First-principles data

CsRbCa₂HfNb₂O₁₀ (P2₁/c, no. 14) by r2SCAN -> elastic shear modulus 42 GPa, Young's modulus of elasticity 104 GPa
Cs₂Y₂ZrSe₆ (C2/m, no. 12) by r2SCAN+rVV10 -> elastic shear modulus 20.0 GPa, Young's modulus of elasticity 50.3 GPa, Poisson coefficient 0.25, mass density 4.62 g/cc, bulk modulus 33.8 GPa, universal anisotropy 0.92
ThRh₂Zn (P4/mmm, no. 123) by PBEsol -> elastic shear modulus 40 GPa, Young's modulus of elasticity 110 GPa
Sr (Im-3m) by r2SCAN -> elastic shear modulus 4.5 GPa, Young's modulus of elasticity 12.0 GPa, Poisson coefficient 0.33, mass density 2.61 g/cc, bulk modulus 12.0 GPa, universal anisotropy 13; vs experimental value: density 2.52 g/cm³ (γ, bcc, high-temperature phase, actual measurement temperature unclear); Sr (Fm-3m): Poisson's ratio 0.284; Sr (fcc, Fm-3m): Young's modulus 15.69 GPa, bulk modulus 12 GPa; Sr (α (A1), Fm-3m): shear modulus 6.03 GPa (298 K)
Ba3In2P4 (Pnnm) by r2SCAN+rVV10 -> elastic shear modulus 26.5 GPa, Young's modulus of elasticity 66.2 GPa, Poisson coefficient 0.25, mass density 4.68 g/cc, bulk modulus 40.9 GPa, universal anisotropy 0.94
Pt₂PdAl (Fmmm, no. 69) by r2SCAN -> elastic shear modulus 64.7 GPa, Young's modulus of elasticity 177 GPa, Poisson coefficient 0.36, mass density 14.8 g/cc, bulk modulus 215 GPa, universal anisotropy 1.1
BaRh2O6 (P-31m) by r2SCAN -> elastic shear modulus 34.4 GPa, Young's modulus of elasticity 92.0 GPa, Poisson coefficient 0.34, mass density 5.50 g/cc, bulk modulus 82.7 GPa, universal anisotropy 1.6
Li3Ni5O10 (P1) by r2SCAN+U -> elastic shear modulus 62 GPa, Young's modulus of elasticity 157 GPa
LaPt3Au2 (P6/mmm) by r2SCAN -> elastic shear modulus 59.3 GPa, Young's modulus of elasticity 159 GPa, Poisson coefficient 0.34, mass density 15.8 g/cc, bulk modulus 165 GPa, universal anisotropy 0.38
K₂PdAs₂ (Cmcm, no. 63) by r2SCAN+rVV10 -> elastic shear modulus 14 GPa, Young's modulus of elasticity 35 GPa
ordered In₀.₇₅Ga₀.₂₅Bi (P4̄3m, no. 215) by r2SCAN+rVV10 -> elastic shear modulus 8 GPa, Young's modulus of elasticity 21 GPa
Ca2Y4Te5Cl2 (R-3m) by r2SCAN+rVV10 -> elastic shear modulus 19 GPa, Young's modulus of elasticity 51 GPa
Sr₂ZnS₃ (Pnma, no. 62) by r2SCAN -> elastic shear modulus 31.6 GPa, Young's modulus of elasticity 78.9 GPa, Poisson coefficient 0.25, mass density 3.94 g/cc, bulk modulus 52.3 GPa, universal anisotropy 0.23
Hf₂TiN (P6₃/mmc, no. 194) by r2SCAN -> elastic shear modulus 89 GPa, Young's modulus of elasticity 224 GPa
YPdAl4Ge2 (R-3m) by r2SCAN -> elastic shear modulus 56 GPa, Young's modulus of elasticity 139 GPa
NiO2 (R-3m) by r2SCAN+U+rVV10 -> elastic shear modulus 52.6 GPa, Young's modulus of elasticity 131 GPa, Poisson coefficient 0.25, mass density 5.17 g/cc, bulk modulus 48.3 GPa, universal anisotropy 14
MnFeTi(PO4)3 (R3c) by r2SCAN+U -> elastic shear modulus 61.0 GPa, Young's modulus of elasticity 160 GPa, Poisson coefficient 0.31, mass density 3.31 g/cc, bulk modulus 141 GPa, universal anisotropy 0.08
La₂Rh₅B₄ (Fmmm, no. 69) by r2SCAN -> elastic shear modulus 90.8 GPa, Young's modulus of elasticity 234 GPa, Poisson coefficient 0.29, mass density 8.85 g/cc, bulk modulus 186 GPa, universal anisotropy 0.19
VO2 (Pca21) by r2SCAN+U -> elastic shear modulus 104 GPa, Young's modulus of elasticity 271 GPa
Ca₂In₃Ga₂ (C2/m, no. 12) by r2SCAN -> elastic shear modulus 24.4 GPa, Young's modulus of elasticity 62.5 GPa, Poisson coefficient 0.28, mass density 5.48 g/cc, bulk modulus 46.8 GPa, universal anisotropy 0.54
σ-Ni2P2O7 (P21/c) by r2SCAN+U -> elastic shear modulus 73 GPa, Young's modulus of elasticity 186 GPa
Co15Ge2Si3 (Immm) by r2SCAN -> elastic shear modulus 93 GPa, Young's modulus of elasticity 243 GPa
B2 ZrZn by r2SCAN -> elastic shear modulus 53 GPa, Young's modulus of elasticity 137 GPa
Zr₂Si (I4/mcm, no. 140) by r2SCAN -> elastic shear modulus 95 GPa, Young's modulus of elasticity 230 GPa
TiVGaN (P-3m1) by r2SCAN -> elastic shear modulus 122 GPa, Young's modulus of elasticity 299 GPa, Poisson coefficient 0.23, mass density 6.21 g/cc, bulk modulus 182 GPa, universal anisotropy 0.17
LaCu2Zn3 (P6/mmm) by r2SCAN -> elastic shear modulus 43.8 GPa, Young's modulus of elasticity 114 GPa, Poisson coefficient 0.30, mass density 7.61 g/cc, bulk modulus 92.9 GPa, universal anisotropy 0.07
C2H6MnO6S (Fddd) by r2SCAN+U+rVV10 -> elastic shear modulus 18.2 GPa, Young's modulus of elasticity 47.1 GPa, Poisson coefficient 0.30, mass density 2.46 g/cc, bulk modulus 33.7 GPa, universal anisotropy 1.2
BaSeS₂ (P4̄2₁m, no. 113) by r2SCAN+rVV10 -> elastic shear modulus 27.6 GPa, Young's modulus of elasticity 67.9 GPa, Poisson coefficient 0.23, mass density 4.58 g/cc, bulk modulus 41.3 GPa, universal anisotropy 0.34
Pd₂PtZn₃ (P4/mmm, no. 123) by r2SCAN -> elastic shear modulus 66.8 GPa, Young's modulus of elasticity 178 GPa, Poisson coefficient 0.33, mass density 11.9 g/cc, bulk modulus 172 GPa, universal anisotropy 0.76
MnCoAl₂ (Cmcm, no. 63) by r2SCAN -> elastic shear modulus 84 GPa, Young's modulus of elasticity 203 GPa
Np(P₂S₆)₂ (I4₁/a, no. 88) by r2SCAN -> elastic shear modulus 6.4 GPa, Young's modulus of elasticity 17.4 GPa, Poisson coefficient 0.37, mass density 2.90 g/cc, bulk modulus 18.9 GPa, universal anisotropy 8.0
MoOCl₃ (P2₁/c, no. 14) by r2SCAN+U+rVV10 -> elastic shear modulus 7.1 GPa, Young's modulus of elasticity 18.5 GPa, Poisson coefficient 0.29, mass density 3.17 g/cc, bulk modulus 14.0 GPa, universal anisotropy 2.3; vs experimental value: density 3.151 g/cm³ (monoclinic, single crystal, X-ray density, X-ray diffraction)